1. In6PSb5 (Pmm2): MACE-MPA-0+D3(BJ) (machine-learned potential) unit cell volume 396.3 Å³, number of atoms in the cell 12, volume per atom 33.03 Å³
2. Zr2CuAu3 (P4mm): MACE-MPA-0 (machine-learned potential) volume of the conventional unit cell 110.4 Å³, number of formula units Z 1
3. hexagonal gallium nitride: GGA-PBEsol unit cell volume 45.49 Å³, number of atoms in the cell 4
4. TiFeSn3 (Cmce): GGA-PBE conventional cell volume 809.2 Å³, number of atoms in the cell 40, volume per atom 20.23 Å³
5. SrMgOsO4 (I4mm): GGA-PBEsol cell volume V (Z = 2) 175.7 Å³, volume per atom 12.55 Å³
6. YMo4N5 (P2/c): r²SCAN unit cell volume (Z = 4) 484.4 Å³
7. low quartz (silica): MACE-MPA-0 (machine-learned potential) conventional cell volume 120.3 Å³, number of atoms in the cell 9, volume per atom 13.37 Å³
8. Mg2AlTaO6 (R3): GGA-PBE volume of the unit cell (hexagonal axes, 30 atoms) 315.6 Å³
9. Fe2CoPt (P4mm): GGA-PBEsol cell volume V 146.0 Å³, number of formula units Z 3
10. ScNiGa2 (Cmcm): r²SCAN+rVV10 cell volume 242.2 Å³, number of atoms in the cell 16, volume per atom 15.14 Å³
11. Li2Bi4Te (R-3m): r²SCAN+D4 unit cell volume (hexagonal axes) 695.7 Å³, number of formula units Z 3
12. ZnCoS2 (I-42d): r²SCAN volume of the conventional unit cell (16 atoms) 301.9 Å³, volume per atom 18.87 Å³
13. CuInSnSe4 (I-4): r²SCAN+rVV10 unit cell volume (Z = 2) 365.5 Å³, volume per atom 26.11 Å³
14. Heusler LuPd2In: r²SCAN unit cell volume (Z = 4) 295.8 Å³, volume per atom 18.49 Å³
15. VMo3 (Fm-3m): r²SCAN+rVV10 unit cell volume 239.4 Å³, number of formula units Z 4
16. YAg2Zn4 (I4/mmm): r²SCAN volume of the unit cell 239.4 Å³, number of formula units Z 2
17. CaC6 (Cmcm): r²SCAN cell volume (Z = 4) 320.3 Å³
18. Bi4O4TeS (Cmmm): GGA-PBEsol (remark: doubtful: it relaxed to a cell whose proportions differ from the given one's by over 8%) cell volume V 374.5 Å³, number of atoms in the cell 20, volume per atom 18.72 Å³
19. MnPd3Ni12 (P4/mmm): r²SCAN+rVV10 unit-cell volume 183.7 Å³, number of formula units Z 1
20. Ti2Ni-type Mg2Pd: r²SCAN+rVV10 unit cell volume (Z = 32) 1723 Å³, volume per atom 17.95 Å³
21. Mg2AsP3 (C2): HSE06 conventional cell volume (12 atoms) 265.3 Å³, volume per atom 22.11 Å³
22. GaFe (Pm-3m): LAK (remark: doubtful: it relaxed to a cell whose proportions differ from the given one's by over 8%) unit-cell volume 27.85 Å³, number of formula units Z 1
23. Sn6SiO8 (P6_3mc): SevenNet-l3i5 (machine-learned potential) volume of the unit cell (Z = 2) 574.0 Å³, volume per atom 19.13 Å³
24. Cs2PdCl2F4 (I4/mmm): r²SCAN cell volume V (18 atoms) 408.4 Å³